{"compound": "RbK3Pt2As2", "space_group": "Pm", "method": "r2SCAN+rVV10", "resistivity times mean free path along worst axis [×10⁻¹⁶ Ω m²]": 734, "spin polarisation of current [%]": -21}
{"compound": "Hf5ZnSn3", "space_group": "P63/mcm", "method": "DFT (r2SCAN)", "resistivity times mean free path along worst axis [×10⁻¹⁶ Ω m²]": 36.0}
{"compound": "Ni14RuGa", "space_group": "Amm2", "method": "DFT (r2SCAN)", "resistivity times mean free path along worst axis [×10⁻¹⁶ Ω m²]": 13.2, "spin polarisation of current [%]": 40}
{"compound": "La4Ag2In5", "space_group": "P2/m", "method": "DFT (r2SCAN)", "resistivity times mean free path along worst axis [×10⁻¹⁶ Ω m²]": 31.6, "spin polarisation of current [%]": -9}